AgMgRuF6 (P-31c); hybrid DFT (HSE06); largest absolute integrated magnetization in any Ru atomic sphere 0.67 μB
Na2AgMnF8 (Cmmm); hybrid DFT (HSE06); largest absolute integrated magnetization in any Mn atomic sphere 2.53 μB; largest absolute integrated magnetization in any Ag atomic sphere 0.57 μB; largest absolute integrated magnetization in any F atomic sphere 0.11 μB
NiTaO4 (P2/c); hybrid DFT (HSE06); largest absolute integrated magnetization in any Ni atomic sphere 0.93 μB
LiAg3Mn2O6 (C2/m); hybrid DFT (HSE06); largest absolute integrated magnetization in any Mn atomic sphere 2.69 μB
Cs2KMnF6 (I4/mmm); hybrid DFT (HSE06); largest absolute integrated magnetization in any Mn atomic sphere 3.31 μB
Ba6RhS2Br3 (C2/m); hybrid DFT (HSE06); largest absolute integrated magnetization in any Rh atomic sphere 0.12 μB
Li4MnI6F (F-43m); hybrid DFT (HSE06); largest absolute integrated magnetization in any Mn atomic sphere 4.37 μB
Ba2BiMnO6 (Fm-3m); hybrid DFT (HSE06); largest absolute integrated magnetization in any Mn atomic sphere 3.16 μB
FePdTeO6 (C2); hybrid DFT (HSE06); largest absolute integrated magnetization in any Fe atomic sphere 3.55 μB
La3CrTi3O12 (P1); hybrid DFT (HSE06); largest absolute integrated magnetization in any Cr atomic sphere 2.39 μB
RbCuF5 (P4/mmm); hybrid DFT (HSE06); largest absolute integrated magnetization in any Cu atomic sphere 0.58 μB
PbFeNpO6 (P-31c); hybrid DFT (HSE06); largest absolute integrated magnetization in any Fe atomic sphere 4.01 μB; largest absolute integrated magnetization in any O atomic sphere 0.11 μB